DFT results

GaInCuAgSe$_4$ [I$\bar{4}$, No. 82]
functional: SOGGA
V/N: 24 Å^3/atom